Simulation summary

Calculations on monoclinic Pb6Se2STe3 (Cm) with DFT-r2SCAN yield a conventional cell volume (Z = 2) of 758.4 Å³.
Calculations on CuTa2P3F3 (Cm) with PBE+D3(BJ) yield a conventional cell volume (Z = 2) of 293.0 Å³ and a volume per atom of 16.28 Å³.
With PET-MAD-S 1.6 (machine-learned potential), we obtain for monoclinic GaAl2InAs2P2 (Cm) a conventional cell volume of 366.8 Å³ and a number of formula units Z of 2.
Calculations on Cu6AlGa (Pmm2) with PET-OMAD-S (machine-learned potential) yield a conventional cell volume of 95.86 Å³, a number of formula units Z of 1 and a volume per atom of 11.98 Å³.
Calculations on LaCrOS2 (Pnma) with DFT-r2SCAN yield a conventional cell volume of 353.6 Å³ and a number of atoms in the cell of 20.
With DFT-r2SCAN, we obtain for triclinic Cd3ZnAs4O14 (P1) a conventional cell volume of 292.5 Å³ and a number of formula units Z of 1.
Calculations on triclinic MoV4Ni2O15 (P-1) with r2SCAN+U+rVV10 yield a conventional cell volume (Z = 2) of 491.0 Å³ and a volume per atom of 11.16 Å³.
Calculations on tetragonal VAl2O4 (I-42d) with r2SCAN+U yield a conventional cell volume of 1074 Å³, a number of formula units Z of 16 and a volume per atom of 9.590 Å³.
With PET-OMat-S (machine-learned potential), we obtain for monoclinic Ni6Co3Mn5 (Cm) a conventional cell volume (Z = 2) of 303.2 Å³ and a volume per atom of 10.83 Å³.
With optB88-vdW, we obtain for tetragonal Zn5Se4Te (I-4m2) a conventional cell volume of 499.4 Å³, a number of formula units Z of 2 and a volume per atom of 24.97 Å³.
With DFT-PBEsol, we obtain for orthorhombic NiTa2O6 (nickel tantalate) (Cmmm) (remark: not the ground state) a conventional cell volume (36 atoms) of 403.4 Å³ and a volume per atom of 11.21 Å³.
Calculations on tetragonal SnMg4SiO8 (I-4) with DFT-PBEsol yield a conventional cell volume of 350.3 Å³ and a number of formula units Z of 2.
With r2SCAN+D3(BJ), we obtain for rhombohedral ScFBrI (R3m) a conventional cell volume (hexagonal axes) of 278.3 Å³ and a number of formula units Z of 3.
With DFT-r2SCAN, we obtain for orthorhombic AlCu2Ag2 (Imm2) a conventional cell volume (Z = 2) of 144.0 Å³ and a volume per atom of 14.40 Å³.
Calculations on In3GaAl2AsSb5 (P1) with DFT-r2SCAN yield a conventional cell volume of 370.7 Å³ and a number of atoms in the cell of 12.
With DFT-r2SCAN, we obtain for hexagonal AlPt2La (P6_3/mmc) a conventional cell volume (Z = 2) of 166.7 Å³.
Calculations on tetragonal TlSe (I4/mcm) with rVV10 yield a conventional cell volume of 478.2 Å³ and a number of formula units Z of 8.
Calculations on rhombohedral AlFe2La (R-3m) with DFT-r2SCAN yield a conventional cell volume (hexagonal axes, Z = 3) of 238.2 Å³ and a volume per atom of 19.85 Å³.
Calculations on chalcopyrite AISe with DFT-PBEsol yield a conventional cell volume of 436.6 Å³ and a number of formula units Z of 4.
Calculations on orthorhombic GaCo4Mn2 (Pmmn) with DFT-r2SCAN yield a conventional cell volume of 645.7 Å³ and a number of atoms in the cell of 56.
With MACE-MPA-0 (machine-learned potential), we obtain for trigonal NbHf2 (P-3m1) a conventional cell volume of 126.8 Å³ and a number of formula units Z of 2.
With DFT-r2SCAN, we obtain for orthorhombic BiSn4In3 (Pmn2_1) a conventional cell volume of 457.6 Å³, a number of formula units Z of 2 and a volume per atom of 28.60 Å³.
With r2SCAN+U, we obtain for rhombohedral Fe2Co3O8 (R-3m) a conventional cell volume (hexagonal axes) of 386.1 Å³ and a number of atoms in the cell of 39.
Calculations on TiWO5 (Pm) with DFT-r2SCAN yield a conventional cell volume (7 atoms) of 90.99 Å³.